Compound  Symmetry  System  Theory  Result
Ta₃Ru₄Cu  Pmmm  +1.5% [001] uniaxial strain  MACE-MPA-0 (machine-learned potential)  lowest optical-branch frequency at the BZ center (negative for an imaginary mode) 81.54 cm⁻¹
LuMgPO  R3̄m  -  MACE-MPA-0 (machine-learned potential)  lowest optical-branch frequency at the BZ center (negative for an imaginary mode) 77.73 cm⁻¹
Fe₂CoPtNi₂  P4mm  biaxial ε_∥ = -0.8%, (110) plane  PBEsol  lowest optical-branch frequency at the BZ center (negative for an imaginary mode) 79.94 cm⁻¹
Sr3BeN2O  P4/mmm  -  MACE-MPA-0 (machine-learned potential)  lowest optical-branch frequency at the BZ center (negative for an imaginary mode) 74.92 cm⁻¹
ordered Ba₀.₅Sr₀.₅SeO₃  R3̄  -  MACE-MPA-0+D3(BJ) (machine-learned potential)  lowest optical-branch frequency at the BZ center (negative for an imaginary mode) 64.43 cm⁻¹
ordered ZnGa₀.₅Al₀.₅  C2/m  external pressure of 16 GPa  HSE06  lowest optical-branch frequency at the BZ center (negative for an imaginary mode) 99.79 cm⁻¹
Pb₂CdSnS₄  Pmm2  -  PET-MAD-S 1.6 (machine-learned potential)  lowest optical-branch frequency at the BZ center (negative for an imaginary mode) -100.4 cm⁻¹
Cu₄ZnSn  P1̄  -  PET-OMat-S (machine-learned potential)  lowest optical-branch frequency at the BZ center (negative for an imaginary mode) 83.15 cm⁻¹
AgPbTeF  P4/nmm  external pressure of 1.5 GPa  r2SCAN  lowest optical-branch frequency at the BZ center (negative for an imaginary mode) 37.02 cm⁻¹; one-third of the trace of the high-frequency dielectric tensor 9.984; orientationally averaged refractive index in the long-wavelength limit 3.160
Zn₂HgSTe₂  Imm2  -  MACE-MPA-0 (machine-learned potential)  lowest optical-branch frequency at the BZ center (negative for an imaginary mode) 28.24 cm⁻¹
Sc₃HfCu₂  P4/mmm  -  PET-OMat-S (machine-learned potential)  lowest optical-branch frequency at the BZ center (negative for an imaginary mode) 77.47 cm⁻¹
ordered Cd₀.₂₅Hg₀.₇₅S₀.₅Te₀.₅  R3m  -  LDA  lowest optical-branch frequency at the BZ center (negative for an imaginary mode) 18.13 cm⁻¹